Compound & Symmetry & Theory & Remark & Total magnetic moment [μB per formula unit] \\
\hline
tetragonal CuNiCo & I4mm & revTPSS & another spin order may be lower & 2.23 \\
K2BaO2 & C2/c & HSE06 & - & 0.00 \\
rhombohedral VMgO2 & R-3m & GGA-PBE & - & 3.0 \\
tetragonal SrBa2I6 & I4/mmm & r2SCAN+rVV10 & - & 0.00 \\